Simulation summary

* ReDy3O7 [C222_1]: r2SCAN meta-GGA shear modulus 82.3 GPa, Young's modulus 211 GPa, Poisson ratio 0.28, density 9.04 g/cm³, hydrostatic bulk modulus 156 GPa, universal anisotropy index 0.23
* Nb13CuO33 [C2/m], Cu-on-Nb antisite defect (Cu_Nb), atomic position 4i: 0.14, 0, 0.97: r2SCAN with HSE06 band edges (remark: further charges may be stable; By its imaginary polar vibration the perfect crystal would distort at 0 K, and these numbers are for the undistorted form) emission width at 300 K (electron capture at charge -2) 0.54 eV